Within r2SCAN+rVV10, LiZr2Bi3 in P-4m2 (remark: the magnetic order is undecided) is found to have a net moment per formula unit of 0.39 μB. MgP4Si2Zn in I-4 was studied in r2SCAN meta-GGA, where its total magnetic moment per formula unit equals 0.00 μB. CuO6Si2Sn in C2/c was studied in DFT (PBEsol) (remark: another spin order may be lower), where its magnetic moment equals 1.0 μB/formula unit. AgFeF5 in C2/c was studied in r2SCANh, where its total spin moment equals 0.00 μB/formula unit. Co5PdTi6 in Immm was studied in r2SCAN meta-GGA, where its total spin moment equals 5.19 μB per formula unit. Within DFT-LDA, S8TiV2W in Pmm2 (remark: another spin order may be lower) is found to have a net moment of 1.05 μB/formula unit. Within r2SCAN meta-GGA, BO5SiY in P-1 is found to have a net magnetic moment of 0.00 μB/formula unit. LiGeS2 in Pbam was studied in HSE06 hybrid DFT, where its magnetic moment equals 0.00 μB per formula unit. KMn2S2 in I4/mmm was studied in r2SCAN meta-GGA (remark: doubtful; other calculations of this phase find no net moment), where its magnetic moment equals 4.70 μB per formula unit. Within r2SCAN meta-GGA, Cu2O3Sr in Cmmm is found to have a net magnetic moment of 0.00 μB/formula unit. Fe3O12ReSr4 in Im-3m was studied in r2SCAN+U, where its net moment m per formula unit equals 0.00 μB. Within DFT (PBEsol), Rh2Cu3 in I4/mmm (remark: doubtful; another spin order may be lower) is found to have a magnetic moment of 0.73 μB/formula unit. Within r2SCAN+U, orthorhombic bismuth chromite is found to have a magnetic moment of 0.00 μB per formula unit. BaCs2SnTe4 in I-4 was studied in r2SCAN+rVV10, where its total spin moment equals 0.00 μB/formula unit. Mn3Ta2V in P-3m1 was studied in r2SCAN meta-GGA, where its magnetic moment equals 0.00 μB/formula unit. Within r2SCAN meta-GGA, Ga3Y5 in P63/mcm is found to have a net moment of 0.90 μB/formula unit. Within r2SCAN meta-GGA, ZnGaBO4 in R3 is found to have a total magnetic moment of 0.00 μB/formula unit. CuO2Ti in Imma was studied in r2SCAN+U, where its net magnetic moment equals 0.00 μB per formula unit. RbGaH2 in I41/amd was studied in r2SCAN meta-GGA, where its net magnetic moment equals 0.00 μB/formula unit. Within r2SCAN meta-GGA, Ca2Cu3O4Cl2 in I4/mmm (remark: the magnetic order is undecided) is found to have a magnetic moment per formula unit of 1.00 μB. Within DFT (PBEsol), CsErS2 in R-3m (remark: other calculations of this phase find no net moment) is found to have a magnetic moment of 3.00 μB per formula unit. C5ErNb4 in I4/m was studied in r2SCAN meta-GGA (remark: 4f moments left out), where its magnetic moment equals 0.00 μB per formula unit. Within r2SCAN meta-GGA, CaNp2O8Sr in C2/m (remark: the magnetic order is undecided) is found to have a total spin moment of 0.00 μB per formula unit. CoRh4Si2 in R-3m was studied in r2SCAN meta-GGA (remark: other calculations of this phase find no net moment), where its total magnetic moment equals 2.41 μB/formula unit.